Calculated properties

tetragonal Al2SiTe (I-42d), +2.25% shear strain between [001] and [100]; PET-OMat-S (machine-learned potential); energy relative to the unstrained cell: 1.418 meV/atom; shear stress: 0.774 GPa
monoclinic CuWNO6 (P2_1/c); r2SCAN+rVV10; largest atomic moment: 0.68 μB; magnetisation: 0.03 T; lead of parallel spins over the best other order: -2 meV per magnetic atom
tetragonal Sr2Ca2SbAsO (I4mm), (110) slab, terminated by a half layer of Ca, with Sr2SbAsO beneath, from the bulk band edges; r2SCAN+rVV10; surface electron affinity: 1.41 eV
cubic Cs2NaCdF6 (Fm-3m), at 4 GPa; DFT-PBEsol; lowest optical phonon at the zone centre (negative if imaginary): 76.52 cm⁻¹
MgZn4STe4 (I-4); MACE-MPA-0 (machine-learned potential); lowest optical phonon at the zone centre (negative if imaginary): 59.15 cm⁻¹
α-CaAlF5, electrons as charge carriers; r2SCAN + SOC; highest power factor over relaxation time (300 K): 3.2 ×10¹⁰ W/(m K² s); highest power factor over relaxation time (600 K): 8.9 ×10¹⁰ W/(m K² s); highest power factor over relaxation time (900 K): 16 ×10¹⁰ W/(m K² s)
rhombohedral SnS2 (R-3m), substitutional Ni on the Sn site (Ni_Sn), site 6c at 0 0 0.44; r2SCAN+rVV10 with HSE06 band edges (remark: further charges may be stable); unpaired electrons (charge +1): 1; unpaired electrons (charge 0): 0.00; unpaired electrons (charge -1): 1
Hf5ZrC (Cm); PET-MAD-S 1.6 (machine-learned potential); volume: 20.4 Å³ per atom
Zr4PdPt3Ge4 (Pm); DFT-PBEsol; formation energy: -1.04 eV per atom
monoclinic Cs3Tb2DyS6 (C2/m), Tb vacancy (V_Tb), in the growth that favours it most; r2SCAN+rVV10 with HSE06 band edges (remark: further charges may be stable); formation energy with Fermi level at valence band top (charge +3): 1.58 eV; formation energy with Fermi level at valence band top (charge +2): 2.14 eV; formation energy with Fermi level at valence band top (charge +1): 2.57 eV; formation energy with Fermi level at valence band top (charge 0): 4.04 eV; formation energy with Fermi level at valence band top (charge -1): 4.98 eV; formation energy with Fermi level at valence band top (charge -2): 6.15 eV
CrB-type YGe (Cmcm), +2.4% shear strain between [010] and [100]; DFT-HSE06 (remark: without LO-TO splitting); highest zone-center phonon frequency: 212 cm⁻¹
monoclinic C14H12CuN6NiO2 (C2/c); r2SCAN+rVV10 shifted to the HSE06 gap; onset of direct absorption at 1 per μm: 4.73 eV; computed onset above band gap: 0.89 eV; direct absorption at 589 nm: 0.00 per μm; efficiency of an ideal solar cell 0.5 μm thick by direct absorption: 0.0 %
Tm5Ir3 (P4/ncc); DFT-r2SCAN; states at Fermi level with spin-orbit coupling: 0.57 per eV per atom
Ni5(SeO3)4Br2 (P-1); r2SCAN+U with the gap of HSE06, with independent particles; film's extinction coefficient k at 193 nm: 0.66; film's refractive index n at 193 nm: 2.41
orthorhombic Mg14MnFeO16 (Pmmm); r2SCAN+U (remark: without LO-TO splitting); highest zone-center phonon frequency: 629 cm⁻¹
orthorhombic Y4Au3Ge (Amm2); DFT-r2SCAN; formation energy: -0.95 eV per atom
rhombohedral ZrAl8C7 (R-3m), at 600 K; DFT-r2SCAN; median free path (heat carriers): 11 nm; median speed (heat carriers): 4.4 km/s; median lifetime (heat carriers): 2.7 ps
tetragonal ZnAl2Se4 (P-42c); diffusion Monte Carlo on cohesion (with LDA's fixed nodes, against r2SCAN); correction by diffusion Monte Carlo to the cohesive energy: -0.06 eV per atom
Rh6PtZn (C2/m); DFT-r2SCAN; computed band gap with spin-orbit coupling: 0.00 eV
Cu2GaAlTe4 (I-4); r2SCAN+rVV10; mean Bader charge (Cu): 0.21 e; mean Bader charge (Ga): 0.69 e; mean Bader charge (Al): 1.97 e; mean Bader charge (Te): -0.77 e
orthorhombic La3CBi (Pnma); r2SCAN+rVV10; electrons per atom (filled shells, La 5d): 2.1; electrons per atom (filled shells, La 4f): 0.2; band centre from the Fermi level (filled shells, La 4f): -1.56 eV; electrons per atom (filled shells, C 2p): 3.1; band centre from the Fermi level (filled shells, C 2p): -1.75 eV; electrons per atom (filled shells, Bi 6s): 1.6
CsBrF2 (Pnnm), +1.5% biaxial strain in the (010) plane, other dimensions held; DFT-PBEsol; energy relative to the unstrained cell: 0.910 meV/atom; mean in-plane stress, positive in tension: 0.343 GPa
tetragonal LiCuInF6 (P4_2nm); DFT-r2SCAN; net magnetic moment: 0.00 μB per atom
monoclinic SnSbTe4 (C2/m); r2SCAN+rVV10; states at the Fermi level: 0.51 per eV per atom
orthorhombic Ca2GeO4 (Fddd), electrons as charge carriers; r2SCAN + SOC; Seebeck coefficient at 600 K (doping 1e+18 per cm³): -477 μV/K; Seebeck coefficient at 600 K (doping 1e+19 per cm³): -282 μV/K; Seebeck coefficient at 600 K (doping 1e+20 per cm³): -113 μV/K
triclinic BaCoP2O7 (P-1); r2SCAN+U; gap slope with pressure: -19.5 meV/GPa; computed gap slope with log volume: 1.06 eV; computed least direct gap slope with log volume: 1.06 eV; log moment slope with log volume: 0.02; hydrostatic bulk modulus: 54.2 GPa
rhombohedral CdAsP (R3m); DFT (LDA) (remark: doubtful: it includes the strain energy of another functional's geometry); formation energy: 0.17 eV per atom
triclinic Ca(BC4N4)2·3H2O (P-1); r2SCAN+rVV10; formation energy: -0.34 eV per atom
La5GaTe8 (I-4); HSE06 + SOC; undoped conductivity over relaxation time (900 K): 0.0014 ×10¹⁸ per Ω m s
orthorhombic Rh3Zn (Cmmm); DFT-r2SCAN; resistivity times mean free path along worst axis: 7.28 ×10⁻¹⁶ Ω m²
tetragonal Fe5GaAl2 (I4/mmm); DFT-r2SCAN; interband ε2 (0.5 eV): 86; interband ε2 (0.75 eV): 41; interband ε2 (1 eV): 25; interband ε2 (1.25 eV): 18; interband ε2 (1.5 eV): 16; interband ε2 (2 eV): 15
tetragonal ThCu4Al8 (I4/mmm); DFT-r2SCAN; elastic constant (C11): 209 GPa; elastic constant (C12): 69.4 GPa; elastic constant (C13): 71.4 GPa; elastic constant (C33): 192 GPa; elastic constant (C44): 60.7 GPa; elastic constant (C66): 55.4 GPa